Task: estimate the r2SCAN result for CaLa₂ThN₄ (space group I4/mmm).
Answer: E_hull 15 meV atom⁻¹, E_coh 5.95 eV atom⁻¹, mass density 7.08 g/cc and ΔE_f with SOC -1.573 eV atom⁻¹

Q: What does r2SCAN give for HfTiRh₂Sb₂ (space group Pm)?
A: The valence-band separation E_v1 − E_v2 is 0.00 eV.